compound  space group  system  theory  remark  result
CdHgO2  R-3m, no. 166  Cl substitutional on O (Cl_O)  r²SCAN with HSE06 band edges  -  transition level above valence band (+1/0) 1.85 eV; transition level below conduction band (+1/0) 0.06 eV
4H-silicon carbide  -  vanadium substitutional on Si complexed with a native C interstitial  r2SCAN meta-GGA  -  transition level above valence band (+3/+2) 0.01 eV; transition level above valence band (+2/+1) 0.35 eV; transition level above valence band (+1/0) 0.89 eV; transition level above valence band (0/-1) 1.66 eV
cubic zirconium tungstate  P213, no. 198  F substitutional on O (F_O), site 4a at 0.48 0.48 0.48  HSE06 hybrid DFT  -  transition level above valence band (+1/0) 4.01 eV; transition level below conduction band (+1/0) 1.17 eV; transition level above valence band (0/-1) 4.69 eV; transition level below conduction band (0/-1) 0.50 eV
SbPS4  P-1  N on S's site, site 2i at 0.45 0.08 0.7  r²SCAN+rVV10 with HSE06 band edges  further charges may be stable  transition level above valence band (0/-1) 0.61 eV; transition level below conduction band (0/-1) 2.13 eV
Ba2NH (barium nitride hydride)  R-3m, no. 166  K substitutional on Ba (K_Ba)  DD-RSH-CAM  further charges may be stable  transition level above valence band (+3/+2) 0.74 eV; transition level below conduction band (+3/+2) 1.68 eV; transition level above valence band (+2/-1) 1.56 eV; transition level below conduction band (+2/-1) 0.85 eV
Na3Cd2AsO6  C2/m  Na vacancy, site 4g at 0 0.34 0  r²SCAN with HSE06 band edges  further charges may be stable  transition level above valence band (0/-1) 0.85 eV; transition level below conduction band (0/-1) 2.11 eV
a-WO3  -  Sb substitutional on W (Sb_W), mean over sites  r2SCAN meta-GGA  the same calculation in HSE06 failed its lab check; a learned potential made the glass  transition level above valence band (0/-1) 0.66 eV; transition level above valence band (-1/-2) 2.75 eV; transition level above valence band (-2/-3) 1.68 eV; transition level above valence band (-1/-3) 2.22 eV
Zn2SnO4 (zinc orthostannate)  Cmmm, no. 65  Li substitutional on Zn (Li_Zn)  DD-RSH-CAM  further charges may be stable  transition level above valence band (0/-1) 2.00 eV; transition level below conduction band (0/-1) 1.71 eV
half-Heusler GePtTi  -  H at an interstitial site (H_i)  HSE06 hybrid DFT  -  transition level above valence band (+1/-1) 0.97 eV; transition level below conduction band (+1/-1) 0.66 eV
ZnInGaO4 (indium gallium zinc oxide)  R3m, no. 160  Ba substitutional on In (Ba_In)  HSE06 hybrid DFT  further charges may be stable  transition level above valence band (0/-1) 0.53 eV; transition level below conduction band (0/-1) 2.50 eV
a-La2O3  -  Zr substitutional on La (Zr_La), mean over sites  r2SCAN meta-GGA  the same calculation in HSE06 failed its lab check; a learned potential made the glass  transition level above valence band (+1/0) 3.44 eV; transition level above valence band (0/-1) 3.44 eV; transition level above valence band (+1/-1) 3.44 eV
O6RhSr2Ta  I4/m, no. 87  Rh-on-Sr antisite defect (Rh_Sr)  HSE06 hybrid DFT  -  transition level above valence band (+1/0) 0.92 eV; transition level below conduction band (+1/0) 2.10 eV